{"formula": "Y2TeS2", "sg": "Immm", "case": "interstitial H", "xc": "r2SCAN, against HSE06's band edges", "defect's donor level, below the conduction-band bottom [eV]": 1.16, "interstitial hydrogen's acceptor level above the valence-band top [eV]": 1.46, "defect's deepest level, from the nearer band edge [eV]": 1.16}